First-principles data

When Ir<sub>2</sub>RuSc<sub>4</sub>Sn (R-3m) is calculated with r2SCAN, the volume-normalised absorption cross-section of a small spherical particle in water over 400–700 nm is 16 μm²/μm³ and the volume-normalised absorption cross-section of a small spherical particle in water over 700–1350 nm is 5.4 μm²/μm³.